Computed values

| Formula | Space group | Case | Theory | Remark | Solution energy relative to the elemental solute [eV] |
|---|---|---|---|---|---|
| rock-salt ZrN | Fm-3m | dilute O solute on N's site | DFT (r2SCAN) | with a chemical potential of -3.43 eV for the replaced atom | -4.90 |